Computed values

* Ag₂PdO₂ in Immm, #71: r²SCAN+rVV10 cell volume (Z = 2) 133.5 Å³, volume per atom 13.35 Å³
* SnGe3 in P3m1: GGA-PBEsol cell volume (4 atoms) 102.7 Å³, volume per atom 25.68 Å³